{"compound": "BaRhAl4Si2", "space_group": "P4/mmm", "method": "DFT-PBEsol", "cell volume V (Z = 1) [Å³]": 149.5, "volume per atom [Å³]": 18.68}
{"compound": "Pb3NiN2O", "space_group": "P4/mmm", "method": "DFT (r2SCAN)", "unit cell volume [Å³]": 122.9, "number of atoms in the cell": 7}
{"compound": "InYAl2N4 (indium yttrium aluminum nitride)", "space_group": "P3m1, No. 156", "method": "DFT-PBE", "conventional cell volume [Å³]": 110.6, "number of atoms in the cell": 8}
{"compound": "Ba2CuSe3 (barium copper selenide)", "space_group": "Immm, No. 71", "method": "DFT-PBEsol", "unit cell volume [Å³]": 347.6, "number of atoms in the cell": 12}